Simulation summary

At the DFT (r2SCAN) level, MgCr5S8 (I-4m2) shows a net moment per formula unit of 16.00 μB.

At the DFT (r2SCAN) level, Ga7Al24WN32 (P1) (remark: the magnetic order is undecided) shows a magnetic moment of 3.00 μB per formula unit.